DFT results

Task: estimate the r²SCAN shifted to the HSE06 gap result for BiBO3 (space group R-3c).
Answer: onset of direct absorption at 1 per μm 4.47 eV, calculated onset above band gap 0.76 eV, onset of direct absorption at 10 per μm 4.54 eV, direct absorption at 589 nm 0.00 per μm and efficiency of an ideal solar cell 0.5 μm thick by direct absorption 0.0 %

Q: What does r²SCAN shifted to the HSE06 gap give for Ba1 Co1 H6 Li1 (space group P312)?
A: The onset of direct absorption at 1 per μm is 3.78 eV, the calculated onset above band gap is 0.45 eV, the onset of direct absorption at 10 per μm is 4.62 eV, the direct absorption at 589 nm is 0.00 per μm and the efficiency of an ideal solar cell 0.5 μm thick by direct absorption is 0.3 %.